## Ag2BaSeS (space group I4cm)
r2SCAN+rVV10 results
remark: has imaginary modes
most imaginary phonon frequency: -42 cm-1
highest phonon frequency: 265 cm-1
highest longitudinal phonon frequency at gamma: 265 cm-1

## Sn3Se4 (space group C2/m)
r2SCAN+rVV10 results
remark: has imaginary modes
most imaginary phonon frequency: -49 cm-1
highest phonon frequency: 192 cm-1